{"compound": "CoPt5Zn4", "space_group": "P4/mmm", "method": "r2SCAN", "sizes of spin moments (with spin-orbit coupling, Co) [μB]": 2.23, "net spin moment (with spin-orbit coupling) [μB per formula unit]": 2.50}
{"compound": "MnAsS4", "space_group": "C2/m, no. 12", "system": "at 600 K", "method": "r²SCAN+rVV10", "remark": "metallic, and in good metals electrons carry most of the heat; the lattice part leaves out scattering by electrons, so may be too high", "lattice thermal conductivity [W/(m K)]": 7.1, "isotopically pure lattice thermal conductivity [W/(m K)]": 7.1, "lattice thermal conductivity in 100 nm grains [W/(m K)]": 5.1, "lattice thermal diffusivity [mm²/s]": 3.4, "isochoric heat capacity [MJ/(m³ K)]": 2.09, "heat capacity weighted anharmonic linewidth percent of frequency": 2.1}
{"compound": "FePd3Cu2", "space_group": "Cmmm", "method": "r²SCAN+SOC", "spin magnetisation [T]": 0.59}
{"compound": "Ag2HgSiSeS3", "space_group": "Cm", "method": "r2SCAN", "bulk over shear modulus": 3.42, "longitudinal sound speed [km/s]": 3.66, "transverse sound speed [km/s]": 1.68, "mean sound speed [km/s]": 1.89, "Debye temperature [K]": 198, "minimum lattice thermal conductivity [W/(m K)]": 0.48}
{"compound": "CsK2ScCl6", "space_group": "R3, no. 146", "method": "r²SCAN+rVV10", "nearest neighbours (Sc–Cl) [Å]": 2.50, "nearest neighbours (K–Cl) [Å]": 3.02, "nearest neighbours (Cs–Cl) [Å]": 3.29}
{"compound": "Ni3Pt4Cu", "space_group": "P4/mmm, no. 123", "system": "at 5 GPa", "method": "r2SCAN", "calculated band gap [eV]": 0.0}
{"compound": "K2PbO3", "space_group": "Cmc2_1, no. 36", "system": "at 300 K", "method": "r2SCAN", "lattice thermal conductivity within one 100 nm grain (a) [W/(m K)]": 1.1, "lattice thermal conductivity within one 100 nm grain (b) [W/(m K)]": 1.0, "lattice thermal conductivity within one 100 nm grain (c) [W/(m K)]": 2.2}
{"compound": "Ba3SrIr2O9", "space_group": "C2/c, no. 15", "method": "r2SCAN", "mean phonon frequency [cm-1]": 278, "Debye temperature of the mean phonon frequency [K]": 534, "widest phonon gap [cm-1]": 120, "zero point energy [meV/atom]": 51.8, "isochoric specific heat at 298 K [J/(g K)]": 0.302}
{"compound": "P6/mmm YSi2(10-10)/Pbca ZnSb(100) Schottky contact", "method": "r²SCAN+rVV10 with HSE06 band edges", "remark": "this method failed a lab check: a barrier's change between two metals on one substrate", "electron barrier [eV]": 0.59}
{"compound": "CeCuOSe", "space_group": "P4/nmm, no. 129", "method": "r2SCAN", "magnetisation [T]": 0.16}
{"compound": "amorphous Hf54Zr46 oxynitride with 33% N", "method": "r²SCAN+rVV10", "remark": "a learned potential made the glass", "mean Born charge (Hf) [e]": 4.99, "mean Born charge (N) [e]": -3.37, "mean Born charge (O) [e]": -2.72, "mean Born charge (Zr) [e]": 5.11}
{"compound": "R-3m As(0001) on a P6_422 TaSi2(10-10) substrate", "method": "r²SCAN+rVV10", "work of separation [J/m²]": 1.54, "shortest distance across [Å]": 2.42, "contact potential [eV]": 0.67}
{"compound": "(100)-oriented Ba2DyNbO6 surface", "space_group": "Fm-3m, no. 225", "system": "top layer DyNbO4, then O, from the bulk band edges", "method": "HSE06", "remark": "4f levels left out", "surface ionization energy [eV]": 6.2}
{"compound": "Mg6ZnBi", "space_group": "Amm2, no. 38", "method": "r2SCAN", "unscreened plasma energy of free electrons [eV]": 4.99, "least unscreened plasma energy over polarisations [eV]": 4.26, "lowest plasmon [eV]": 11.44, "plasmonic quality −ε1/ε2 at 633 nm": 0.85, "sunlight absorbed by an opaque piece [%]": 20, "daylight through a 10 nm film [%]": 14}
{"compound": "Nb2V3Ir", "space_group": "P6_3/mmc, no. 194", "method": "r2SCAN", "absorption of a small sphere in water (400 to 700 nm) [μm²/μm³]": 10, "absorption of a small sphere in water (700 to 1350 nm) [μm²/μm³]": 3.3}
{"compound": "(0001)-oriented Yb3AuIn3Ge2 surface", "space_group": "P-62m, no. 189", "system": "top layer In3Ge2, then Yb3Au and, on the other side, top layer Yb3Au, then In3Ge2", "method": "r2SCAN", "mean surface energy [J/m²]": 1.31, "mean tensile surface stress averaged over directions [N/m]": 1.0}
{"compound": "NaLiGeSe3", "space_group": "Cmcm, no. 63", "method": "r²SCAN+rVV10", "field gradient Vzz (Na) [×10²¹ V/m²]": 0.54, "field gradient's asymmetry (Na)": 0.04, "quadrupole coupling size (Na) [MHz]": 1.37, "highest NQR line (Na) [MHz]": 0.684, "field gradient Vzz (Li) [×10²¹ V/m²]": 0.115, "field gradient's asymmetry (Li)": 0.33}
{"compound": "MgCrO4", "space_group": "Cmcm, no. 63", "system": "interstitial H atom", "method": "DD-RSH-CAM", "transition level above valence band (+1/0) [eV]": 2.05, "transition level below conduction band (+1/0) [eV]": 3.58}
{"compound": "Hf2TiSe4Te2", "system": "neutral Hf vacancy (next to 3 Se and 3 Te) in a sheet, 27-atom cell", "method": "r2SCAN", "density of states within about 0.4 eV of the Fermi level [states/eV per atom]": 0.190}
{"compound": "CaPbMnCl6", "space_group": "P-31c, no. 163", "method": "r²SCAN+U+rVV10", "electron density of states mass [m_e]": 1.5, "effective density of conduction states at 300 K [per cm³]": 4.6e+19, "distance to the next conduction band of its spin [eV]": 0.15, "hole mass [m_e]": 3.0, "hole density of states mass [m_e]": 3.8, "effective density of valence states at 300 K [per cm³]": 1.9e+20}
{"compound": "La6Zn4AlGa", "space_group": "I4/mmm, no. 139", "method": "HISS", "density of states within about 0.4 eV of the Fermi level [states/eV per atom]": 0.746}
{"compound": "Cu2O", "space_group": "P21/m", "system": "(10-1) surface", "method": "r²SCAN+U+rVV10", "remark": "may be polar", "surface energy [J/m²]": 1.0}
{"compound": "C13H10N4", "space_group": "Cc, no. 9", "method": "r²SCAN+rVV10 shifted to the HSE06 gap", "refractive index at long wavelengths": 2.14, "electronic permittivity": 4.57, "birefringence at long wavelengths": 1.282, "birefringence at 589 nm": 4.838, "onset of direct absorption at 1 per μm [eV]": 2.10, "calculated onset above band gap [eV]": 0.12}
{"compound": "MgHf2O5", "space_group": "Cmcm, no. 63", "system": "Hf-site Al", "method": "r²SCAN with HSE06 band edges", "remark": "further charges may be stable", "transition level above valence band (+1/-1) [eV]": 1.53, "transition level below conduction band (+1/-1) [eV]": 4.92}